Simulation summary

formula, symmetry, case, method, remark, result
Pb2Cd2SnS5, I4mm, (110)-plane biaxial strain: -1%, PET-OMAD-S (machine-learned potential), -, "energy relative to the unstrained cell 2.179 meV/atom; mean in-plane stress, positive in tension -1.526 GPa"
Ga3AlPAs3, Pmm2, +1.5% biaxial strain in the (001) plane, r2SCAN+D4, -, "energy relative to the unstrained cell 3.899 meV/atom; mean in-plane stress, positive in tension 1.866 GPa"
Fe5Si, P-3m1, "(0001) plane strained biaxially by +1%, remaining dimensions unchanged", r2SCAN+rVV10, doubtful, "energy relative to the unstrained cell 2.724 meV/atom; mean in-plane stress, positive in tension 3.930 GPa"
wurtzite GaAs, P63mc, +3% biaxial strain in the (11-20) plane, Tersoff (force field), -, "energy relative to the unstrained cell 17.48 meV/atom; mean in-plane stress, positive in tension 4.029 GPa"
ZrMo2O8, Pmn21, -1% uniaxial strain along [001], r2SCAN+SOC, doubtful: the cell isn't fully relaxed, "energy relative to the unstrained cell 0.538 meV/atom; uniaxial stress, positive in tension -0.899 GPa"
Se4O9, R-3, "-3% biaxial strain in the (0001) plane, other dimensions held", LDA, -, "energy relative to the unstrained cell 16.09 meV/atom; mean in-plane stress, positive in tension -7.859 GPa"
CoCN2, P6_3/mmc, "(0001) plane strained biaxially by -3%, remaining dimensions unchanged", PET-OMAD-S (machine-learned potential), -, "energy relative to the unstrained cell 15.05 meV/atom; mean in-plane stress, positive in tension -10.02 GPa"
BaCaBeSb2, Cmc2_1, (100)-plane biaxial strain: +0.8%, PET-OMat-S (machine-learned potential), -, "energy relative to the unstrained cell 0.715 meV/atom; mean in-plane stress, positive in tension 0.490 GPa"